DFT results

compound	space group	functional	remark	result
BaSb$_2$O$_4$	C2/c	r2SCAN	-	unit cell volume 521.6 Å³; number of atoms in the cell 28
Co$_2$AuCu	P4/mmm	r2SCAN	-	unit cell volume 51.67 Å³; number of formula units Z 1; volume per atom 12.92 Å³
ScFeO3	R-3c	rigid-ion Morse (force field)	-	cell volume (hexagonal axes, 30 atoms) 324.7 Å³
ordered ZnS$_{0.875}$Se$_{0.125}$	P3m1	Stillinger-Weber (force field)	-	cell volume V (16 atoms) 322.9 Å³; volume per atom 20.18 Å³
ScSbSe3	Immm	MACE-MPA-0 (machine-learned potential)	doubtful: it relaxed to a cell whose proportions differ from the given one's by over 8%	cell volume V 536.2 Å³; number of atoms in the cell 20
Na$_2$BaMgBi$_2$	Pmc2$_1$	r2SCAN+rVV10	-	conventional cell volume 382.7 Å³; number of formula units Z 2
MoSeTe	P-6m2	PBE+D3(BJ)	-	volume of the unit cell 131.1 Å³; number of atoms in the cell 6
RbTaB$_2$O$_6$	Pmn2$_1$	HSE06+D3	-	unit cell volume 273.4 Å³; number of atoms in the cell 20
Ra2FeWO6	I4/mmm	r2SCAN	-	conventional cell volume (Z = 2) 283.2 Å³
β-silver bismuth selenide	-	PBEsol	-	cell volume V (hexagonal axes) 285.2 Å³; number of formula units Z 3
SrAu$_2$SnSe$_3$S	P1	PBEsol	-	conventional cell volume 212.9 Å³; number of formula units Z 1
Fe2Co4CdSi	R-3m	PET-OMat-S (machine-learned potential)	-	volume of the unit cell (hexagonal axes, Z = 3) 290.9 Å³
Cu$_2$Pt$_2$Ru$_3$IrO$_{16}$	Imm2	r2SCAN	-	volume of the unit cell (Z = 2) 499.7 Å³
GdAgGe	P-62m	BEEF-vdW	-	unit cell volume (9 atoms) 197.9 Å³; volume per atom 21.99 Å³
MgIrGa	I4mm	LDA	-	unit cell volume 87.82 Å³; number of atoms in the cell 6; volume per atom 14.64 Å³
Sr2PdCuAs2	Amm2	PET-OMat-S (machine-learned potential)	-	conventional cell volume (Z = 2) 283.4 Å³
Ba$_3$Ti$_3$O$_6$(BO$_3$)$_2$	P$\bar{6}$2m	HSE06	-	volume of the conventional unit cell 253.8 Å³; number of atoms in the cell 20
HfSn$_5$Se$_{12}$	C2	PBEsol	-	cell volume V (Z = 2) 1189 Å³
K$_2$Tl$_2$V$_2$O$_7$	P$\bar{3}$m1	r2SCAN	-	unit-cell volume 230.2 Å³; number of formula units Z 1
C12H18AgN5O3S	Pmn2_1, no. 31	r2SCAN+rVV10	-	volume of the conventional unit cell (Z = 2) 710.4 Å³; volume per atom 8.880 Å³
Nb$_6$WC$_2$O$_5$	P3m1	PBEsol	-	unit cell volume (14 atoms) 164.4 Å³
zinc silicon phosphide (ZnSiP$_2$)	P3m1	MACE-MPA-0 (machine-learned potential)	-	unit cell volume 78.61 Å³; number of atoms in the cell 4
LiGaSTe	Cc	r2SCAN	-	unit-cell volume (Z = 4) 394.5 Å³
Li$_2$PbF$_4$	I$\bar{4}$2m	r2SCAN	-	unit cell volume 192.4 Å³; number of atoms in the cell 14; volume per atom 13.74 Å³
antimony tribromide (SbBr$_3$)	Pnma	r2SCAN+D4	-	cell volume 552.3 Å³; number of atoms in the cell 16
RhNi$_2$Mg$_3$	P4/mmm	HSE06	-	cell volume V (6 atoms) 84.46 Å³
Rb2Sc2F4Br3Cl	I4mm	BEEF-vdW	-	volume of the unit cell (Z = 2) 628.5 Å³; volume per atom 26.19 Å³
Mg$_2$PdIn$_2$	I4/mmm	r2SCAN	-	conventional cell volume 206.3 Å³; number of formula units Z 2
BaI2·H2O	Pnma	r2SCAN+rVV10	-	volume of the unit cell (24 atoms) 588.7 Å³; volume per atom 24.53 Å³
Nb2AlC MAX phase	P63/mmc	r2SCAN	-	volume of the conventional unit cell (Z = 2) 116.4 Å³; volume per atom 14.54 Å³
ScCu4In	F-43m	HSE06	-	cell volume V (24 atoms) 354.9 Å³
Ni2Ge	Pmmn	r2SCAN+rVV10	-	cell volume (Z = 2) 69.68 Å³